Calculated properties

- Re₃B [C2/m]: r2SCAN density 19.15 g/cm³, cohesive energy 7.43 eV/atom, states at Fermi level 0.504 per eV per atom [experiment: Re3B (Cmcm): density = 19.355 g/cm³ (X-ray)]
- Ca₂Al₆O₁₁ [P4₂/mnm]: r2SCAN magnetic moment 0.0 μB/atom
- SrCd6Bi [P4/mmm], wavelength: 633, thickness: 10: PBE least plasma energy over polarisations 5.49 eV, reflectance at 633 nm 82 %, plasmonic quality −ε1/ε2 at 633 nm 1.70, lightness L* 92, redness a* 0.00, yellowness b* 2
- VMoSSeTe₂ [P3m1], 2/2 superlattice: r2SCAN+rVV10 magnetic moment 0.2 μB/atom